- Ruddlesden–Popper Sr2FeO3F: r²SCAN+U energy above hull 3 meV/atom, density 5.04 g/cm³
- YSc2InN4 (Pmm2, #25): SevenNet-0 (machine-learned potential) lowest optical phonon at the zone centre (negative if imaginary) 108.6 cm⁻¹